First-principles data

At the r2SCAN level, tetragonal RuTi2V (P4/mmm) shows an energy above hull of 0.0 meV/atom, a cohesive energy of 5.54 eV/atom, a states at Fermi level of 0.70 per eV per atom, an unenhanced Sommerfeld coefficient of 6.64 mJ/(mol K²) and a density of 6.77 g/cm³. According to r²SCAN+rVV10, orthorhombic Cs2GaHgI3 (Immm) has an energy above hull of 73 meV/atom, a cohesive energy of 2.48 eV/atom, a states at Fermi level of 0.016 per eV per atom, an unenhanced Sommerfeld coefficient of 0.28 mJ/(mol K²), a density of 4.96 g/cm³ and a formation energy with spin-orbit coupling of -1.087 eV/atom. At the r²SCAN+rVV10 level, tetragonal CNiSr (P4/nmm) shows an energy above hull of 248 meV/atom, a cohesive energy of 4.76 eV/atom, a states at Fermi level of 0.45 per eV per atom, an unenhanced Sommerfeld coefficient of 3.18 mJ/(mol K²) and a density of 4.97 g/cm³. According to r2SCAN, tetragonal Nb3PdRh2 (P4/mmm) has an energy above hull of 20 meV/atom, a cohesive energy of 6.12 eV/atom, a states at Fermi level of 0.78 per eV per atom, an unenhanced Sommerfeld coefficient of 11.10 mJ/(mol K²) and a density of 10.36 g/cm³. According to r2SCAN, rhombohedral CuIr3Y2 (R-3m) has an energy above hull of 18 meV/atom, a cohesive energy of 6.30 eV/atom, a states at Fermi level of 0.70 per eV per atom, an unenhanced Sommerfeld coefficient of 9.96 mJ/(mol K²), a density of 13.04 g/cm³ and a formation energy with spin-orbit coupling of -0.724 eV/atom. According to r2SCAN, monoclinic AsEuLiS3 (P2_1/c) has an energy above hull of 25 meV/atom, a cohesive energy of 3.87 eV/atom, a states at Fermi level of 0.18 per eV per atom, an unenhanced Sommerfeld coefficient of 2.52 mJ/(mol K²) and a density of 4.22 g/cm³. At the r2SCAN level, triclinic Ga13Pt2 (P-1) shows an energy above hull of 83 meV/atom, a cohesive energy of 3.39 eV/atom, a states at Fermi level of 0.30 per eV per atom, an unenhanced Sommerfeld coefficient of 10.5 mJ/(mol K²), a density of 7.93 g/cm³ and a formation energy with spin-orbit coupling of -0.171 eV/atom. According to r2SCAN, monoclinic Hf6NSc (C2/c) has an energy above hull of 35 meV/atom, a cohesive energy of 6.39 eV/atom, a states at Fermi level of 0.69 per eV per atom, an unenhanced Sommerfeld coefficient of 12.96 mJ/(mol K²), a density of 11.64 g/cm³ and a formation energy with spin-orbit coupling of -0.517 eV/atom. According to r2SCAN, orthorhombic Al5Ca2Cu3 (Ibam) has an energy above hull of 61 meV/atom, a cohesive energy of 3.68 eV/atom, a states at Fermi level of 0.37 per eV per atom, an unenhanced Sommerfeld coefficient of 8.6 mJ/(mol K²) and a density of 3.69 g/cm³. According to r2SCAN, tetragonal Ge3Ir4Sr2Ta (P-4m2) has an energy above hull of 80 meV/atom, a cohesive energy of 5.82 eV/atom, a states at Fermi level of 0.54 per eV per atom, an unenhanced Sommerfeld coefficient of 12.8 mJ/(mol K²), a density of 11.59 g/cm³ and a formation energy with spin-orbit coupling of -0.639 eV/atom. At the r2SCAN level, tetragonal NiRu2Si (P4/mmm) shows an energy above hull of 63 meV/atom, a cohesive energy of 5.81 eV/atom, a states at Fermi level of 0.53 per eV per atom, an unenhanced Sommerfeld coefficient of 4.96 mJ/(mol K²) and a density of 9.88 g/cm³. At the r2SCAN level, monoclinic GePtZr2 (P2_1/m) shows an energy above hull of 54 meV/atom, a cohesive energy of 6.25 eV/atom, a states at Fermi level of 0.66 per eV per atom, an unenhanced Sommerfeld coefficient of 6.20 mJ/(mol K²), a density of 9.63 g/cm³ and a formation energy with spin-orbit coupling of -1.015 eV/atom. At the r²SCAN+rVV10 level, rhombohedral BiSbSnZn (R3m) shows an energy above hull of 84 meV/atom, a cohesive energy of 2.58 eV/atom, a states at Fermi level of 0.15 per eV per atom, an unenhanced Sommerfeld coefficient of 1.40 mJ/(mol K²), a density of 6.58 g/cm³ and a formation energy with spin-orbit coupling of 0.047 eV/atom. At the r2SCAN level, Ca2Ni4ZnSn3 (P-4m2) shows an energy above hull of 56 meV/atom, a cohesive energy of 3.76 eV/atom, a states at Fermi level of 0.59 per eV per atom, an unenhanced Sommerfeld coefficient of 13.9 mJ/(mol K²), a density of 6.47 g/cm³ and a formation energy with spin-orbit coupling of -0.359 eV/atom. According to r2SCAN, hexagonal CoNb6Sn2 (P-62m) has an energy above hull of 104 meV/atom, a cohesive energy of 5.65 eV/atom, a states at Fermi level of 0.48 per eV per atom, an unenhanced Sommerfeld coefficient of 10.26 mJ/(mol K²), a density of 8.64 g/cm³ and a formation energy with spin-orbit coupling of -0.119 eV/atom. At the r2SCAN level, tetragonal CaGeTa (P4/nmm) shows an energy above hull of 72 meV/atom, a cohesive energy of 5.12 eV/atom, a states at Fermi level of 0.48 per eV per atom, an unenhanced Sommerfeld coefficient of 3.39 mJ/(mol K²), a density of 7.40 g/cm³ and a formation energy with spin-orbit coupling of -0.484 eV/atom.